| crystal | symmetry | system | theory | c-axis resistivity scaling figure of merit (ρ$_{0λ}$) [10⁻¹⁶ Ω m²] |
|---|---|---|---|---|
| Co$_2$P$_2$Ta | P$\bar{3}$m1, No. 164 | using the ZrCo$_2$P$_2$ cell parameters | GGA-PBEsol | 11.37 |